Formula  Space group  Theory  Reflectance (450 nm) [%]  Reflectance (550 nm) [%]  Reflectance (633 nm) [%]  Reflectance (650 nm) [%]
Zn3Sr  Pmmn, #59  r2SCAN  55  68  71  71
GaVTi2  P4/mmm, #123  r2SCAN  56  52  53  54